{"formula": "Cu₃ZnF₈", "sg": "Cm", "xc": "r²SCAN+U", "volume of the unit cell [Å³]": 319.2, "number of formula units Z": 2, "volume per atom [Å³]": 13.30}
{"formula": "Pd₄Cu", "sg": "I4/mmm", "xc": "r2SCAN", "volume of the unit cell (10 atoms) [Å³]": 142.6, "volume per atom [Å³]": 14.26}